With mBEEF, we obtain for K₃In₂I₅ (I4/mmm) a cell volume V (20 atoms) of 907.2 Å³.
Calculations on Y₄Sc₂O₉ (P2₁/c) with MACE-MPA-0+D3(BJ) (machine-learned potential) yield a cell volume V (60 atoms) of 870.2 Å³.
Calculations on CaMg₂AsP (P3m1) with DFT (r2SCAN) yield a cell volume V (5 atoms) of 111.6 Å³.
With PET-OMat-S+D3(BJ) (machine-learned potential), we obtain for 2H-zinc monosulfide a cell volume V (4 atoms) of 77.92 Å³.
Calculations on Rb2MoBr4 (P4/mmm) with r2SCAN+U yield a cell volume V of 273.5 Å³ and a number of atoms in the cell of 7.
Calculations on GaZrF₇ (Cmme) with DFT (r2SCAN) yield a cell volume V (Z = 4) of 430.2 Å³ and a volume per atom of 11.95 Å³.
With DFT (r2SCAN), we obtain for Sc₂InGa₂N₅ (R3m) a cell volume V (hexagonal axes) of 327.1 Å³, a number of atoms in the cell of 30 and a volume per atom of 10.90 Å³.
Calculations on Al6P5As (P3m1) with BEEF-vdW yield a cell volume V (12 atoms) of 255.4 Å³.
Calculations on bismuth tellurium iodide (P4₂/mmc) with r2SCAN+rVV10 yield a cell volume V (12 atoms) of 469.2 Å³.
With DFT (PBE), we obtain for GaSi₂Se (P3̄m1) a cell volume V (8 atoms) of 196.9 Å³ and a volume per atom of 24.61 Å³.
Calculations on Ti₄PbSiN₂ (P2/m) with r2SCAN+rVV10 yield a cell volume V (Z = 1) of 110.1 Å³.
With DFT (PBEsol), we obtain for KCuPS4 (I-4) a cell volume V (14 atoms) of 344.3 Å³.
With DFT-LDA, we obtain for Cs₂AgCl (Cmcm) a cell volume V (16 atoms) of 618.3 Å³.
With PW91, we obtain for TaSi (Cmmm) a cell volume V (4 atoms) of 63.61 Å³.
With AM05, we obtain for AgBiP₂S₆ (P1̄) (remark: it relaxed far from the starting structure) a cell volume V of 470.4 Å³, a number of atoms in the cell of 20 and a volume per atom of 23.52 Å³.
With r2SCAN+D3(BJ), we obtain for LiBiSCl2 (Cmcm) a cell volume V (Z = 4) of 431.3 Å³ and a volume per atom of 21.57 Å³.